DFT results

When PbVO₂(SeO₃)F in No. 61 is calculated with DFT (r2SCAN), the mean Bader charge (Pb) is 1.59 e, the mean Bader charge (V) is 2.30 e, the mean Bader charge (Se) is 2.11 e, the mean Bader charge (O) is -1.05 e and the mean Bader charge (F) is -0.77 e.
We ran DFT (r2SCAN) on the C₄₉-TiSi₂/BP(001) contact and found that its interface energy is 1.20 J/m².
We ran r²SCAN+U+rVV10 on beta-TiBr3 in P63/mcm (at 300 K) and found that its lattice thermal conductivity is 3.7 W/(m K), its isotopically pure lattice thermal conductivity is 3.7 W/(m K), its lattice thermal conductivity in 100 nm grains is 3.0 W/(m K), its lattice thermal diffusivity is 2.7 mm²/s, its isochoric heat capacity is 1.37 MJ/(m³ K) and its heat capacity weighted anharmonic linewidth percent of frequency is 2.8.
We ran DFT (r2SCAN) on lanthanum nickel germanide (LaNi₉Ge₂) in No. 141 and found that its quadrupole coupling size (Ge) is 30.8 MHz and its highest NQR line (Ge) is 5.11 MHz.
When amorphous Ta₀.₅₄Pb₀.₂₅Zr₀.₂₁O₂.₀₂ is calculated with r²SCAN+rVV10 (remark: a learned potential made the glass), the density is 7.48 g/cm³.
When an aluminum-on-zirconium substitution in wadeite (K₂ZrSi₃O₉) (growth conditions most conducive to defect formation) is calculated with r²SCAN with HSE06 band edges (remark: further charges may be stable), the formation energy with Fermi level in mid gap is 0.34 eV.
When FeIr2Ge4 in C2/m is calculated with DFT (r2SCAN), the formation energy is -0.13 eV/atom.
We ran DFT (r2SCAN) on BaSr6Mg6 in Immm and found that its width of hyperbolic range is 0.00 eV and its mean interband ε2 from 800 to 2500 nm is 28.
When a (001)-oriented surface of L10 NiPt in No. 123 (terminated by Pt over Ni) is calculated with DFT (r2SCAN), the work function is 5.52 eV.
We ran r²SCAN+rVV10 shifted to the HSE06 gap on C₆H₈BaO₁₀S₂ in No. 2 and found that its onset of direct absorption at 1 per μm is 4.39 eV, its calculated onset above band gap is 0.06 eV, its onset of direct absorption at 10 per μm is 4.57 eV, its direct absorption at 589 nm is 0.00 per μm and its efficiency of an ideal solar cell 0.5 μm thick by direct absorption is 0.0 %.
We ran DFT (r2SCAN) on LaNiIrAs2 in P4/nmm and found that its shear modulus is 52.5 GPa, its Young's modulus is 140 GPa, its Poisson ratio is 0.33, its density is 9.88 g/cm³, its hydrostatic bulk modulus is 139 GPa and its universal anisotropy index is 0.02.
When CaTa2O4 in Pmm2 is calculated with hybrid DFT (HSE06), the calculated band gap is 2.11 eV.
We ran DFT (r2SCAN) on cesium potassium lanthanum fluoride (Cs₂KLaF₆) in No. 14 and found that its nearest neighbours (La–F) is 2.33 Å, its nearest neighbours (K–F) is 2.61 Å and its nearest neighbours (Cs–F) is 3.01 Å.
We ran r²SCANh on Ga₂Al₂As₃Sb in No. 35 and found that its calculated band gap is 1.26 eV.
We ran DFT (PBEsol) on a (211)-oriented surface of scandium zirconium nitride (ScZr₃N) in No. 221 and found that its surface energy is 1.95 J/m2.
We ran DFT (r2SCAN) on Ca3CoGa3 in C2/m and found that its formation energy is -0.39 eV/atom.
When hexagonal indium zinc sulfide in No. 186 is calculated with r²SCAN+rVV10, the formation energy is -0.76 eV/atom.
When LaAl3AmO7 in P21 is calculated with DFT (r2SCAN), the site moments (Am) is 6.23 μB.
When intermetallic SrYAl₆ in No. 25 is calculated with DFT (r2SCAN), the plasma frequency is 3.95 eV, the rms Fermi velocity is 5.65 ×10⁵ m/s, the resistivity times mean free path is 19.3 ×10⁻¹⁶ Ω m², the lowest plasma frequency is 3.20 eV, the highest plasma frequency is 4.40 eV and the resistivity times mean free path along best axis is 15.9 ×10⁻¹⁶ Ω m².
When Ti6In2CO in Fm-3m is calculated with DFT (r2SCAN), the formation energy is -0.94 eV/atom.
When double perovskite neodymium magnesium titanate is calculated with the Bethe-Salpeter equation (on r²SCAN's bands, from G0W0's gap) (remark: 4f levels left out), the calculated photon energy of the first bright exciton (counted from G0W0's gap) is 4.74 eV.
When cesium americium telluride (CsAmTe₄) in No. 125 is calculated with r²SCAN+rVV10, the nearest neighbours (Te–Te) is 2.79 Å, the nearest neighbours (Am–Te) is 3.27 Å and the nearest neighbours (Cs–Te) is 3.91 Å.
When Zr5CuGe3 in P63/mcm is calculated with DFT (r2SCAN), the absorption of a small sphere in water (400 to 700 nm) is 14 μm²/μm³ and the absorption of a small sphere in water (700 to 1350 nm) is 5.8 μm²/μm³.
We ran hybrid DFT (HSE06) on lithium rhodium fluoride (LiRhF₅) in No. 15 and found that its calculated band gap is 2.46 eV.
When a (131)-oriented surface of cerium platinum silicide (CePtSi₂) in No. 63 is calculated with DFT (r2SCAN), the work function is 3.89 eV.
When LuSeCl in No. 216 is calculated with vdW-DF-C09, the lowest optical phonon at the zone centre (negative if imaginary) is 123.9 cm⁻¹.
We ran DFT (r2SCAN) on a (100)-oriented surface of intermetallic IrAu₄Zn₅ in No. 123 (terminated by IrAu₃ (out of IrAu₄) over 5 Zn and, on the other side, terminated by Au (out of IrAu₄) over 5 Zn) and found that its mean surface energy is 1.37 J/m² and its mean tensile surface stress averaged over directions is 1.7 N/m.
We ran OFR2 on intermetallic V₅MoNi₂ in No. 115 and found that its density of states within about 0.4 eV of the Fermi level is 1.295 states/eV per atom.
We ran BLYP on W₄SiGe₇ in No. 44 (remark: doubtful: it includes the strain energy of another functional's geometry) and found that its energy of mixing from WSi2 and WGe2 in the I4/mmm structure is 11.25 meV/atom.
When Bi4MnSe7 in C2/m is calculated with r²SCAN+rVV10, the band centre from the valence band top (filled shells, Se 4p) is -2.46 eV.
We ran DFT (r2SCAN) on intermetallic VNi₇ in No. 225 (remark: doubtful) and found that its elastic constant C44 is 143.9 GPa, its largest spin moment on one atom is 0.972 μB, its Poisson's ratio (Hill average) is 0.299, its longitudinal speed of sound in a polycrystal is 6.274 km/s, its transverse speed of sound in a polycrystal is 3.360 km/s and its elastic Debye temperature is 506.7 K.
When Hg₄SeS₃ in No. 31 is calculated with r²SCAN+rVV10, the shear modulus is 13 GPa and the Young's modulus is 35 GPa.